Calculated properties

compound; symmetry; theory; remark; result
Cs₂NbOBr₅; P4/nmm; r²SCAN; -; volume of the unit cell (Z = 2) 627.8 Å³
TiSi₂O₆; C2/c; r²SCAN; -; volume of the unit cell (36 atoms) 419.0 Å³
Na₅Pt₂H₆Cl; I4̄m2; PBEsol; -; "volume of the unit cell (28 atoms) 387.2 Å³; volume per atom 13.83 Å³"
C4H5N3Se5; P-1; rVV10; doubtful: the cell isn't fully relaxed; "volume of the unit cell 533.4 Å³; number of atoms in the cell 34"
Cu₂In₄BiSbTe₄; C222; mBEEF; -; "volume of the unit cell 776.6 Å³; number of formula units Z 2"
bismuth tungsten oxide; Cmce; PBEsol; -; "volume of the unit cell (Z = 4) 482.7 Å³; volume per atom 13.41 Å³"
palladium telluride (Pd₃Te₄); C2/m; r²SCAN; -; "volume of the unit cell 330.8 Å³; number of formula units Z 2"
ordered Mg₀.₅Zn₀.₅O; P3̄m1; r2SCAN+D4; -; volume of the unit cell (12 atoms) 113.2 Å³